We ran r²SCAN on Cu9Sc2Y [R-3m, no. 166] and found that its 400–700 nm absorption cross section per volume of a sphere in water in the small-particle limit is 25 μm²/μm³ and its 700–1350 nm absorption cross section per volume of a sphere in water in the small-particle limit is 4.0 μm²/μm³.